Simulation summary

Bi₄Sc₅Te (space group I4/m); DFT-r2SCAN; ρ(300 K): 25.0 uOhm cm
Mn3CrO8 (space group R-3m); r2SCAN+U+rVV10; magnitude of the Cr quadrupole coupling constant: 41.5 MHz; highest nuclear quadrupole resonance frequency of chromium: 20.7 MHz